Calculated properties

* HgAgNa₂F₇ in Imma: r2SCAN cell volume V 635.8 Å³, number of atoms in the cell 44
* CoPtOSe in R3m: PBEsol cell volume V (hexagonal axes, 12 atoms) 162.5 Å³, volume per atom 13.54 Å³